Calculated properties

SnMgSe2 (R-3m); PBEsol on HSE06 bands + SOC; electron mobility averaged over all directions at room temperature 96.50 cm²/Vs; μn (⊥ c, T = 300 K) 80.69 cm²/Vs; electron mobility along the c axis at room temperature 128.1 cm²/Vs; orientation-averaged mobility of holes at room temperature 126.8 cm²/Vs; hole mobility within the (001) plane at room temperature 84.00 cm²/Vs; 300 K hole mobility along the crystallographic c axis 212.3 cm²/Vs